Computed values

Crystal & Symmetry & Functional & Remark & Result \\
\hline
Ba4Sr2Sn3Tc3O18 & P-1 & hybrid DFT (HSE06) & - & total magnetic moment per formula unit 0.00 μB \\
PrTiGe & P4/nmm, No. 129 & mBEEF & other calculations of this phase find no net moment & net moment 4.75 μB/formula unit \\
KSrOsO₄ & I4mm, #107 & DFT (r2SCAN) & - & magnetic moment 0.00 μB per formula unit \\
SrZnO2 & Pnma & r2SCANh & - & net magnetic moment 0.00 μB/formula unit \\
Ni3GeS4 & C2 & DFT (r2SCAN) & - & total spin moment per formula unit 0.00 μB \\
Sr4Mn4O11 & Amm2 & DFT (PBEsol) & - & total magnetic moment per formula unit 0.00 μB \\
K$_{4}$MnNb$_{2}$Te$_{8}$ & P-1, No. 2 & r2SCAN+rVV10 & - & total spin moment 0.00 μB/formula unit \\
LuIr2Be3 & P6/mmm & DFT (r2SCAN) & - & magnetic moment 0.53 μB/formula unit \\
Y$_{2}$Al & Pnma, No. 62 & DFT (PBEsol) & - & total magnetic moment 0.00 μB per formula unit \\
chalcocyanite (CuSO$_{4}$) & - & vdW-DF3-opt2 & in its own antiferromagnetic order & total spin moment 0.00 μB/formula unit \\
EuCo$_{2}$Si$_{2}$ & I4/mmm, No. 139 & DFT (PBEsol) & - & magnetic moment 6.78 μB/formula unit \\
FeRu$_{2}$Al$_{3}$ & Cmmm, No. 65 & DFT (r2SCAN) & - & total spin moment per formula unit 0.00 μB \\
Cr$_{3}$Zn$_{9}$Tl & Fmm2, No. 42 & DFT (PBE) & another spin order may be lower & net moment 2.5 μB/formula unit \\
Zr2B2S & P63/mmc & DFT (PBE) & - & total magnetic moment per formula unit 0.00 Bohr magnetons \\
K$_{4}$CoMo$_{3}$O$_{12}$ & P-1, No. 2 & r2SCAN+U & - & total magnetic moment per formula unit 0.00 Bohr magnetons \\
L12 Pd3Fe & Pm-3m & PW91 & doubtful & magnetic moment 4.26 μB/formula unit \\
D022 VPd3 & I4/mmm & DFT (r2SCAN) & other calculations of this phase find no net moment & magnetic moment 1.26 μB/formula unit \\
TaV$_{2}$MoSe$_{6}$ & R3, No. 146 & DFT-LDA & doubtful; another spin order may be lower & total spin moment 2.17 μB per formula unit \\
Pb3Sb & Cmcm & DFT (r2SCAN) & - & net moment 0.00 μB/formula unit \\
CuCd$_{2}$GaSe$_{4}$ & I-42m, No. 121 & r2SCANh & - & magnetic moment 0.00 μB per formula unit \\
SrNi$_{2}$Ga$_{5}$ & Immm, No. 71 & DFT (r2SCAN) & - & net moment per formula unit 0.00 μB \\
SmRhP & I4$_{1}$md, No. 109 & HSE12s & other calculations of this phase find no net moment & total magnetic moment per formula unit 5.09 μB \\
L12 Fe$_{3}$Ni & Pm-3m, No. 221 & DFT (PBEsol) & doubtful & net magnetic moment 6.04 μB/formula unit \\
CsLuBr$_{4}$ & I4$_{1}$/a, No. 88 & DFT (PBE) & - & net moment 0.00 μB/formula unit \\